Computed values

C26H22N4O6 [P-1, #2]; r²SCAN+rVV10; electron effective mass along a direction 10° from [100]: 8.2 mₑ; electron mass 13° off the [1−1−1] direction: 11 mₑ; electron mass 22° off the [01−1] direction: 13 mₑ
ScSbNi2O6 [R3, #146], under biaxial strain of -1% in the (11-20) plane; DFT (PBEsol) (remark: not the ground state); softest optical mode frequency at q = 0 (negative if unstable): 167.6 cm⁻¹
Fe2Zn2OS3 [C222, #21]; DFT (PBEsol); mass density: 4.698 g/cm^3; average nearest-neighbor distance ⟨dNN⟩: 2.120 Å; unit-cell edge length a: 4.953 Å; lattice parameter b: 4.987 Å; lattice constant c: 10.15 Å; avg. NN distance at the S site (4 neighbors): 2.224 Å
KBa2TcO6 [P21/c, #14]; DFT (r2SCAN); ΔHf: -2.28 eV per atom
Pd5Ag2Si3 [Cm, #8]; DFT (r2SCAN); ΔHf: -0.47 eV per atom
GaO [Imm2, #44]; DFT (r2SCAN) (remark: signs depend on the cell's orientation); piezoelectric modulus e15: -0.07 C m⁻²; piezoelectric modulus e24: -0.04 C m⁻²; piezoelectric modulus e31: 0.35 C m⁻²; piezoelectric modulus e32: 0.65 C m⁻²; piezoelectric modulus e33: 0.94 C m⁻²
Rb3TbHo2O6 [C2/m, #12]; r²SCAN shifted to the HSE06 gap; index of refraction at 589 nm for light polarized perpendicular to the ab-plane: 1.81; index of refraction for a-polarized light (589 nm): 1.88; refractive index at 589 nm for light polarized along b: 1.88
Rb3NpF6 [P21/c, #14]; DFT (r2SCAN); electron effective mass: 0.53 mₑ
TiFe4Ir [F-43m]; DFT (r2SCAN); ΔHf: -0.20 eV per atom
Ca2ErUO6 [R3]; r²SCAN+U; abs(ms) on U (SOC, no 4f moments): 0.89 μ_B; net spin magnetic moment with spin-orbit coupling, excluding 4f moments: 0.95 μB per formula unit
Pd5Pt5Al2 [C2/m]; DFT (r2SCAN); imaginary part of the interband dielectric function at 3 eV: 12; imaginary part of the interband dielectric function at 5 eV: 5.1
YScGaGe [Amm2]; DFT (r2SCAN); mean atomic volume: 21.4 Å3/atom
AuAsO4 [C2/c, #15], gold monovacancy (V_Au); r²SCAN with HSE06 band edges; zero-phonon line energy E_ZPL for capture of a hole by the defect with charge 0: 1.94 eV; relaxation energy for hole capture in charge state 0: 1.56 eV
Cu3TiSe4 [P-43m, #215]; DFT (r2SCAN); real relative permittivity (n² − k²) at 633 nm: 7.8; optical dielectric constant (imaginary part, 633 nm): 0.68
Ba3AgSn [P21/m, #11]; DFT (r2SCAN); Sn 5p orbital occupancy per atom: 4.3; DOS-weighted average of E − EF over occupied Sn 5p states: -1.30 eV
TiPd2Cu [Pmmn, #59]; DFT (r2SCAN); Bader partial charge averaged over Ti sites: 1.55 e; Bader partial charge averaged over Pd sites: -0.72 e; Bader partial charge averaged over Cu sites: -0.11 e
LiLuC2O6 [R-3, #148]; rMS-RPBEl; electron effective mass: 1.06 mₑ
Zn(0001) contact to 1L-Bi2Se3; r²SCAN+rVV10; Wad (unrelaxed): 0.433 J m-2; equilibrium interlayer distance deq: 2.973 Å; contact work function: 4.465 eV; shift of the vacuum level caused by the 2D overlayer: 0.241 eV
Ni3S2(21-31) (R32) covered by ZrB12(100) (Fm-3m); r²SCAN+rVV10; work of separation (WoS): 2.05 J m-2; shortest interfacial contact distance: 1.91 Å; contact potential difference Φ(film) − Φ(substrate): -1.15 eV
Li2CaSiO4 [I-42m, #121], temperature: 300; Boltzmann equation in PBEsol; average lattice thermal conductivity at room temperature from the Boltzmann transport equation (PBEsol): 6.89 W/m-K; smallest principal value of the PBEsol BTE lattice thermal conductivity tensor at room temperature: 4.99 W/m-K; lattice thermal conductivity anisotropy κ_max/κ_min at room temperature (PBEsol, BTE): 1.57; phonon ⟨Γ/ω⟩ at room temperature (PBEsol, BTE): 1.95 %; interband tunnelling share of κ_lat at room temperature (Boltzmann equation, PBEsol functional): 5.70 %
Sr3Rh3Sn [Cmcm, #63]; DFT (r2SCAN); maximum ρλ over the transport axes: 53.0 ×10⁻¹⁶ Ω m²
2H-GaS; HSE06+D3; net magnetization: 0.00 μB per atom
CsKVS3 [C2/m, #12]; r²SCAN+rVV10; hull distance: 3 meV atom⁻¹; cohesive energy: 4.05 eV per atom; mass density: 2.97 g/cm^3
ordered Hf0.5Zr0.5Zn2 [F-43m, #216]; DFT (r2SCAN); net magnetization: 0.36 μB per atom
Sr2FePdO6 [R-3, #148]; r²SCAN+U; avg. on-site spring constant k of Sr: 94 N/m; avg. on-site spring constant k of Fe: 181 N/m; avg. on-site spring constant k of Pd: 487 N/m; avg. on-site spring constant k of O: 141 N/m
zinc-blende ZnO, substitutional bromine impurity at the oxygen site (Br_O), 1 of 16 replaced; hybrid DFT (HSE06) (remark: doubtful: it includes the strain energy of another functional's geometry); substitution energy: 3.30 eV
Li2BeSn [F-43m, #216]; DFT (LDA) (remark: doubtful: the gap is so narrow that the bands may be crossed or inverted); calculated smallest valence-to-conduction band gap at the same k-point: 0.847 eV
CaGa2O4 [Ama2, #40], conduction electrons; HSE06 with spin–orbit coupling; S (300 K, doping 1e+18 cm⁻³): -370 uV/K; S (300 K, doping 1e+19 cm⁻³): -183 uV/K; S (300 K, doping 1e+20 cm⁻³): -54 uV/K
Rb2PdI2Br4 [I4/mmm, #139]; r²SCAN+rVV10; magnitude of e²qQ/h at the I site: 1957 MHz; max. NQR freq. (I): 587 MHz; electric field gradient (EFG) Vzz at bromine nuclei: 40.2 ×10²¹ V/m²; EFG asymmetry (Br): 0.03; magnitude of e²qQ/h at the Br site: 300 MHz; max. NQR freq. (Br): 150 MHz
SrAc2S4 [I-42d, #122]; r²SCAN+rVV10; me* (DOS): 0.60 mₑ; Nc at room temperature: 1.2e+19 per cm³; energy separation to the next conduction band: 0.03 eV; mh: 1.1 mₑ; density of states effective mass of holes: 2.0 mₑ; effective density of states in the valence band at room temperature: 7.1e+19 per cm³
CsNa2BiCl6 [R3, #146]; hybrid DFT (HSE06); calculated minimum vertical gap between the valence and conduction bands: 5.18 eV; calculated band gap including spin-orbit coupling: 3.93 eV; calculated lowest direct bandgap including spin-orbit interaction: 3.96 eV
CuAlSe2 [Pmn21, #31]; DFT (PBEsol); electronic density of states near the Fermi level (within about 0.2 eV): 0.022 states/eV per atom; G_Hill: 26.03 GPa; Hill-averaged Young's modulus: 69.16 GPa; Poisson's ratio from the Hill-averaged bulk and shear moduli: 0.329; longitudinal sound velocity vl (polycrystalline): 4.611 km s⁻¹; transverse acoustic velocity vT in polycrystalline form: 2.330 km s⁻¹